crystal & symmetry & system & theory & remark & result \\
\hline
KAgC2 & P4/mmm & -2.25% biaxial strain in the (110) plane & LDA & - & strain-induced change in total energy 16.07 meV atom⁻¹; mean in-plane stress σ$_{∥}$ (positive = tensile) -5.393 GPa \\
Co$_{4}$Cu$_{3}$ & I4/mmm & ε_[100] = -3%, uniaxial & MEAM (force field) & - & strain-induced change in total energy 7.148 meV atom⁻¹; uniaxial stress (tension positive) -6.918 GPa \\
B$_{2}$NP & Pmc2$_{1}$ & -1.2% equibiaxial strain in (100) & PBEsol & - & strain-induced change in total energy 5.148 meV atom⁻¹; mean in-plane stress σ$_{∥}$ (positive = tensile) -8.043 GPa \\
Na$_{2}$SiSeO$_{6}$ & R3 & +2.25% equibiaxial strain in (11-20) & r2SCAN & - & strain-induced change in total energy 7.008 meV atom⁻¹; mean in-plane stress σ$_{∥}$ (positive = tensile) 4.550 GPa \\
CuCdAlS$_{3}$ & Cm & -1% equibiaxial strain in (001) & PBEsol & - & strain-induced change in total energy 1.237 meV atom⁻¹; mean in-plane stress σ$_{∥}$ (positive = tensile) -0.993 GPa \\
In2AlN3 & P3m1 & -1.5% uniaxial strain along [0001], other dimensions held & PBEsol & - & strain-induced change in total energy 3.283 meV atom⁻¹; uniaxial stress (tension positive) -4.768 GPa \\
SiSn & Imm2 & uniaxial [001] strain of -4.5%, laterally clamped & SCAN+rVV10 & - & strain-induced change in total energy 16.53 meV atom⁻¹; uniaxial stress (tension positive) -4.251 GPa \\
wurtzite ZnO & P63mc & -2.4% biaxial strain in the (10-10) plane & r2SCAN & - & strain-induced change in total energy 7.814 meV atom⁻¹; mean in-plane stress σ$_{∥}$ (positive = tensile) -4.357 GPa \\
Cu$_{2}$InGaSe$_{4}$ & I-4 & ε_[110] = +2%, uniaxial & SevenNet-0 (machine-learned potential) & - & strain-induced change in total energy 1.335 meV atom⁻¹; uniaxial stress (tension positive) 0.892 GPa \\
BeZnTe$_{2}$ & P-4m2 & ε_[110] = +1.6%, uniaxial & PBEsol & - & strain-induced change in total energy 1.086 meV atom⁻¹; uniaxial stress (tension positive) 0.919 GPa \\
SrAgO2 & C2/m & +2.4% uniaxial strain along [001], other dimensions held & LDA & - & strain-induced change in total energy 3.118 meV atom⁻¹; uniaxial stress (tension positive) 3.066 GPa \\
Y$_{4}$Pt$_{3}$Ga & Pmm2 & +2% equibiaxial strain in (001), other strain components zero & PET-OMAD-S (machine-learned potential) & - & strain-induced change in total energy 10.11 meV atom⁻¹; mean in-plane stress σ$_{∥}$ (positive = tensile) 3.545 GPa \\
La$_{12}$PdAuIn$_{4}$ & P-62m & -2.25% equibiaxial strain in (0001) & HSE06 & doubtful & strain-induced change in total energy 5.839 meV atom⁻¹ \\
MoRuCo & Amm2 & +0.5% equibiaxial strain in (001) & MACE-MPA-0 (machine-learned potential) & - & strain-induced change in total energy 0.929 meV atom⁻¹; mean in-plane stress σ$_{∥}$ (positive = tensile) 2.201 GPa \\
ScInAl$_{2}$N$_{4}$ & P-4m2 & +2.4% equibiaxial strain in (001) & vdW-DF-cx & - & strain-induced change in total energy 6.482 meV atom⁻¹; mean in-plane stress σ$_{∥}$ (positive = tensile) 3.241 GPa \\
BaLaS$_{2}$F & P4/nmm & +1% equibiaxial strain in (100) & r2SCAN+D4 & - & strain-induced change in total energy 1.600 meV atom⁻¹; mean in-plane stress σ$_{∥}$ (positive = tensile) 0.983 GPa \\
digallium pentatelluride & I4/m & ε_[100] = +2%, uniaxial & PET-OMat-S+D3(BJ) (machine-learned potential) & - & strain-induced change in total energy 1.677 meV atom⁻¹; uniaxial stress (tension positive) 0.865 GPa \\
Ag3PSe4 & Pmn21 & -1.5% biaxial strain in the (001) plane & PET-OMat-S+D3(BJ) (machine-learned potential) & - & strain-induced change in total energy 2.433 meV atom⁻¹; mean in-plane stress σ$_{∥}$ (positive = tensile) -1.088 GPa \\
UAl2 & Fd-3m & +0.8% uniaxial strain along [001] & r2SCAN & doubtful & strain-induced change in total energy 0.703 meV atom⁻¹; uniaxial stress (tension positive) 1.394 GPa \\
Hg$_{3}$Zn$_{2}$Te$_{5}$ & I-4m2 & ε_[001] = +2.4%, uniaxial & PET-OMAD-S+D3(BJ) (machine-learned potential) & - & strain-induced change in total energy 1.258 meV atom⁻¹; uniaxial stress (tension positive) 0.560 GPa \\
ZrAu$_{3}$ & Pmmn & +3% equibiaxial strain in (010) & MACE-MPA-0 (machine-learned potential) & - & strain-induced change in total energy 17.96 meV atom⁻¹; mean in-plane stress σ$_{∥}$ (positive = tensile) 5.205 GPa \\
W2CrSe4Te2 & P3m1 & -0.75% biaxial strain in the (0001) plane & r2SCAN+rVV10 & - & strain-induced change in total energy 1.700 meV atom⁻¹; mean in-plane stress σ$_{∥}$ (positive = tensile) -1.577 GPa \\
RaSb$_{2}$O$_{6}$ & P-31m & +1.5% equibiaxial strain in (0001) & PET-MAD-S 1.6 (machine-learned potential) & - & strain-induced change in total energy 5.009 meV atom⁻¹; mean in-plane stress σ$_{∥}$ (positive = tensile) 3.245 GPa \\
IrCu$_{4}$Ag & P3m1 & ε_[11-20] = +3%, uniaxial & SevenNet-l3i5 (machine-learned potential) & - & strain-induced change in total energy 4.563 meV atom⁻¹; uniaxial stress (tension positive) 3.357 GPa \\
Ca$_{2}$LaInS$_{4}$ & P2/m & -2.4% equibiaxial strain in (001) & SCAN+rVV10 & - & strain-induced change in total energy 7.830 meV atom⁻¹; mean in-plane stress σ$_{∥}$ (positive = tensile) -1.989 GPa \\
In4GaP3Sb2 & R3m & +1.6% biaxial strain in the (11-20) plane & r2SCANh+SOC & - & strain-induced change in total energy 5.883 meV atom⁻¹; mean in-plane stress σ$_{∥}$ (positive = tensile) 1.966 GPa \\
Sc2HfZr3Zn6 & I4mm & -1% biaxial strain in the (001) plane & PET-OMat-S (machine-learned potential) & - & strain-induced change in total energy 0.689 meV atom⁻¹; mean in-plane stress σ$_{∥}$ (positive = tensile) -0.571 GPa \\
Al$_{3}$B$_{2}$As$_{5}$ & R3m & +2.4% equibiaxial strain in (10-10), other strain components zero & PET-OMat-S (machine-learned potential) & - & strain-induced change in total energy 13.64 meV atom⁻¹; mean in-plane stress σ$_{∥}$ (positive = tensile) 4.407 GPa \\
barium nickelate & P6$_{3}$mc & ε_[11-20] = +1.5%, uniaxial & mBEEF & - & strain-induced change in total energy 0.971 meV atom⁻¹; uniaxial stress (tension positive) 1.856 GPa \\
chalcopyrite cadmium germanium arsenide & - & +1.5% equibiaxial strain in (110) & PET-OMat-S (machine-learned potential) & - & strain-induced change in total energy 3.574 meV atom⁻¹; mean in-plane stress σ$_{∥}$ (positive = tensile) 1.415 GPa \\
L12 PdCu$_{3}$ & Pm-3m & uniaxial [111] strain of -3%, laterally clamped & PET-OMat-S (machine-learned potential) & - & strain-induced change in total energy 10.05 meV atom⁻¹; uniaxial stress (tension positive) -8.606 GPa \\
15R-zinc sulfide & - & ε_[1-100] = -3%, uniaxial & LDA & - & strain-induced change in total energy 5.079 meV atom⁻¹; uniaxial stress (tension positive) -2.792 GPa \\